## Co5Ni4 in I4/mmm
DFT-PBEsol results
volume: 10.4 Å³/atom

## olivine-type Mg2SiSe4
DFT-r2SCAN results
strongest Raman line: 225 cm-1
strongest Raman line percent of area: 29
strongest Raman line efficiency: 490 ×10⁻⁹ per cm per sr
total Raman efficiency: 1700 ×10⁻⁹ per cm per sr
mean electronic permittivity: 5.48

## Sn2Ge2STe3 in Pm, neutral missing tin atom (VSn) (2-fold site), 32-atom supercell
r2SCAN+rVV10 results
largest shift of a host atom: 1.838 Å

## FrRb2Ag3As2 in R-3m
DFT-PBEsol results
calculated band gap: 1.16 eV

## Ca5PdPt2 in I4/mcm
DFT-r2SCAN results
interband ε2 (3 eV): 6.7
interband ε2 (5 eV): 4.9

## 1T-platinum disulphide
B3LYP results
remark: it relaxed far from the starting structure
formation energy: -0.43 eV/atom
lab value: formation enthalpy -26.64 kcal/mol (298 K)

## YPdGe in Imm2, (031) surface, Y3PdGe2-terminated, with Pd beneath
DFT-r2SCAN results
work function: 3.14 eV

## wolframite-type scandium orthotantalate in P2/c
DFT-r2SCAN results
formation energy: -3.49 eV/atom

## Ca3Ga4Ge4 in C2/m
DFT-r2SCAN results
elastic constant (C11): 112 GPa
elastic constant (C12): 41.2 GPa
elastic constant (C13): 31.8 GPa
elastic constant (C22): 105 GPa
elastic constant (C23): 37.1 GPa
elastic constant (C33): 75.5 GPa

## MgZn6Se6Te in R3m, lattice parameters set to MgCd6Se6Te values
HISS results
calculated band gap: 1.23 eV

## KVO2(SO4)·H2O in P2_12_12_1
DFT-r2SCAN results
mean electron effective mass: 3.60 m_e

## HfTiSnC in P-3m1
DFT-r2SCAN results
elastic constant (C11): 249 GPa
elastic constant (C12): 52.6 GPa
elastic constant (C13): 108 GPa
elastic constant (C33): 248 GPa
elastic constant (C44): 100 GPa
elastic constant (C14): -5.9 GPa

## Mg3Ag4 in R-3
DFT-r2SCAN results
calculated band gap: 0.00 eV

## In4P6N12S in Cm
r2SCAN + SOC results
remark: The undoped crystal's own electrons and holes change the coefficient by 10 μV/K or more up to 10¹⁹ per cm³ at 900 K, and the second set's often at heavier doping and lower temperature too. Those values hang on the gap, and on giving electrons and holes the same relaxation time. r2SCAN usually makes a gap too narrow. HSE06 gives these bands a gap of 1.52 eV
undoped Seebeck coefficient with scattering by density of states (600 K): -446 μV/K
undoped Seebeck coefficient with scattering by density of states (900 K): -246 μV/K

## CeCrF5 in C2/c
r2SCAN+U shifted to the HSE06 gap results
refractive index at long wavelengths: 1.49
electronic permittivity: 2.22
refractive index at 589 nm: 1.50
birefringence at long wavelengths: 0.008
birefringence at 589 nm: 0.004
Abbe number: 47

## Y2NpO6 in P4_2/mnm
r2SCAN shifted to the HSE06 gap results
refractive index at 589 nm (across c): 2.05
refractive index at 589 nm (along c): 2.16

## TlAuUTe3 in P21/m
r2SCAN+rVV10 results
nearest neighbours (Au–Te): 2.79 Å
nearest neighbours (U–Te): 3.02 Å
nearest neighbours (Tl–Te): 3.45 Å

## YPd2Sb in Fm-3m
DFT-r2SCAN results
remark: has imaginary modes; without LO-TO splitting
highest zone-center phonon frequency: 160 cm-1

## Y2Cu5Al5 in Pmmm
DFT-r2SCAN results
mean interband ε2 from 800 to 2500 nm: 19

## NdRh3C in Pm-3m, (100) surface, Rh2C-terminated, with NdRh beneath
DFT-r2SCAN results
work function: 5.25 eV

## BaIrSiO6 in P312, uniaxial [11-20] strain of +1%
DFT-r2SCAN results
lowest optical phonon at the zone centre (negative if imaginary): 87.12 cm⁻¹

## Co3NiAlSi3 in P2_1, (10-4) surface, spin-unpolarized
DFT-r2SCAN results
surface energy: 2.26 J/m2

## FeRh3Ni3 in I4mm
PET-OMat-S (machine-learned potential) results
remark: without LO-TO splitting
highest zone-center phonon frequency: 256 cm-1

## InAsS3 in Cmc2_1
rev-vdW-DF2 results
calculated band gap: 0.95 eV

## Sb2S3(100) with an YNi2(100) overlayer
r2SCAN+rVV10 with HSE06 band edges results
remark: this method failed a lab check: a barrier's change between two metals on one substrate
electron barrier: 0.541 eV
hole barrier: 1.24 eV

## FrNp2O7 in P2/m
DFT-HSE06 results
sizes of the largest moments within atomic spheres (Np): 0.45 μB

## LiSc2I6 in P-1
r2SCAN+rVV10 results
electron mass (at 15° from the normal to the ab plane): 1.1 m_e
electron mass (at 20° from [1−10]): 1.9 m_e
electron mass (at 18° from a): 3.5 m_e

## Sn2GeTe4 in P-1, bismuth incorporated on the tin sublattice (BiSn), on 1 of 10 sublattice sites
MACE-MPA-0 (machine-learned potential) results
substitution energy: -0.03 eV

## lithium gadolinium tetraphosphate in C2/c, at a temperature of 600 K
DFT-r2SCAN results
lattice thermal conductivity: 1.7 W/(m K)
isotopically pure lattice thermal conductivity: 1.7 W/(m K)
lattice thermal conductivity in 100 nm grains: 1.5 W/(m K)
lattice thermal diffusivity: 0.61 mm²/s
isochoric heat capacity: 2.81 MJ/(m³ K)
heat capacity weighted anharmonic linewidth percent of frequency: 3.9

## BeCdSi2P4 in I-4, (001) surface, ending in half a plane of P over BeSi, from the bulk band edges
DFT-r2SCAN results
surface ionization energy: 6.11 eV

## Ti3PtP2 in Cmcm
r2SCAN+rVV10 results
density: 7.13 g/cm³
energy above competing phases: 89 meV/atom
cohesive energy: 5.81 eV/atom
states at Fermi level: 0.70 per eV per atom

## TiTe4 in P4/mcc
r2SCAN+rVV10 results
formation energy: -0.47 eV/atom